formula, symmetry, case, method, result
cubic AuGaInLa, "F-43m, #216", -, DFT (r2SCAN), shear modulus 10.2 GPa; Young's modulus 29.2 GPa; Poisson ratio 0.43; density 9.31 g/cm³; hydrostatic bulk modulus 72.2 GPa; universal anisotropy index 0.45
orthorhombic AuLa2PdZn4, "Amm2, #38", -, DFT (r2SCAN), reflectance (450 nm) 52 %; reflectance (550 nm) 58 %; reflectance (633 nm) 55 %; reflectance (650 nm) 56 %
Cu2HfTe2Se, C2/m, "Al on Hf's site, in the growth that favours it most", r²SCAN with HSE06 band edges, formation energy with Fermi level in mid gap 0.63 eV
rhombohedral Cd2Hg3Se5, "R3m, #160", -, PET-MAD-S 1.6+D3(BJ) (machine-learned potential), formation energy -0.44 eV/atom